Q: What does r²SCAN+U give for Zn5CoMo12Si3O48 (I-4) (remark: the magnetic order is undecided)?
A: The max. atomic moment is 2.51 Bohr magnetons, the spontaneous magnetization is 0.01 T and the lowest energy among non-FM spin configurations, referenced to FM is 0.0 meV per magnetic atom.

Task: estimate the r²SCAN+U result for Ti3O5 (Cmc21).
Answer: max. atomic moment 0.66 Bohr magnetons, spontaneous magnetization 0.00 T and lowest energy among non-FM spin configurations, referenced to FM -6 meV per magnetic atom

Q: What does r2SCAN give for Ti₄ZnIn₃ (P4/mmm, #123)?
A: The max. atomic moment is 0.81 Bohr magnetons, the spontaneous magnetization is 0.00 T, the abs(P(EF)) is 0.00 % and the lowest energy among non-FM spin configurations, referenced to FM is -7 meV per magnetic atom.

Task: estimate the r²SCAN+U result for Li2BiNi3O8 (R-3).
Answer: max. atomic moment 0.99 Bohr magnetons, spontaneous magnetization 0.23 T and lowest energy among non-FM spin configurations, referenced to FM 2 meV per magnetic atom

Q: What does r²SCAN+U give for Lu₂CrSbO₇ (Imma, #74) (remark: the magnetic order is undecided)?
A: The max. atomic moment is 2.47 Bohr magnetons, the spontaneous magnetization is 0.27 T and the lowest energy among non-FM spin configurations, referenced to FM is 0.0 meV per magnetic atom.

Task: estimate the r2SCAN result for CuFeVO₅ (C2/c, #15).
Answer: max. atomic moment 3.84 Bohr magnetons, spontaneous magnetization 0.00 T and lowest energy among non-FM spin configurations, referenced to FM -95 meV per magnetic atom

Task: estimate the r2SCAN result for SrLaZnRuO₆ (Pc, #7).
Answer: max. atomic moment 1.55 Bohr magnetons, spontaneous magnetization 0.00 T and lowest energy among non-FM spin configurations, referenced to FM -17 meV per magnetic atom

Q: What does r²SCAN+rVV10 give for Ag₂TaNbTe₅ (Cmc2₁, #36) (remark: the magnetic order is undecided)?
A: The max. atomic moment is 0.16 Bohr magnetons, the spontaneous magnetization is 0.01 T, the abs(P(EF)) is 4 % and the lowest energy among non-FM spin configurations, referenced to FM is 1 meV per magnetic atom.

Task: estimate the r2SCAN result for VCrAl (I4mm, #107).
Answer: max. atomic moment 2.07 Bohr magnetons and spontaneous magnetization 0.00 T

Task: estimate the r²SCAN+U result for Ba2NiNbO6 (Fm-3m) (remark: the magnetic order is undecided).
Answer: max. atomic moment 1.38 Bohr magnetons, spontaneous magnetization 0.09 T, abs(P(EF)) 100 % and lowest energy among non-FM spin configurations, referenced to FM 0.0 meV per magnetic atom

Task: estimate the r²SCAN+U result for Sr3NiO5 (C2/m) (remark: the magnetic order is undecided).
Answer: max. atomic moment 0.63 Bohr magnetons, spontaneous magnetization 0.04 T, abs(P(EF)) 74 % and lowest energy among non-FM spin configurations, referenced to FM 0.0 meV per magnetic atom

Q: What does r2SCAN give for MgMnO₄ (P1̄, #2)?
A: The max. atomic moment is 0.86 Bohr magnetons, the spontaneous magnetization is 0.16 T and the lowest energy among non-FM spin configurations, referenced to FM is 11 meV per magnetic atom.